First-principles data

Ir2LaMgGe2 (P-3m1, no. 164)
functional: SevenNet-l3i5 (machine-learned potential)
formation energy per atom: -0.70 eV/atom

Li6PoO6 (R-3m, no. 166)
functional: r²SCAN
formation energy per atom: -1.78 eV/atom

AlYCO (R-3m, no. 166)
functional: SevenNet-0 (machine-learned potential)
formation energy per atom: -1.65 eV/atom

wurtzite InP (P6_3mc, no. 186)
functional: r2SCAN+rVV10
formation energy per atom: -0.35 eV/atom
experiment: InP (cubic, F-43m): formation enthalpy = -85 kJ/mol, or -0.44 eV/atom

PbHfO3 (P21/m)
functional: TPSS
formation energy per atom: -2.58 eV/atom

In4La3Si (I4/mcm, no. 140)
functional: r²SCAN
formation energy per atom: -0.67 eV/atom

BiAsO3 (Pnn2, no. 34)
functional: r2SCAN+D4
formation energy per atom: -1.36 eV/atom

Sc2AsS (I41/amd)
functional: r²SCAN
formation energy per atom: -1.88 eV/atom